Computed values

r2SCAN+D4 predicts that SbNTeO₇ (space group P1) has a density of 4.46 g/cm³.